Simulation summary

When PbO(001) covered by Ni(001) is calculated with r²SCAN+rVV10 (remark: this method failed a lab check: a work of adhesion's change between two substrates), the work of interfacial separation per unit area is 1.09 J m⁻², the adhesion work (no more than twice the surface energy of the metal) is 1.09 J m⁻² and the equilibrium wetting angle θ_eq is 129 degrees.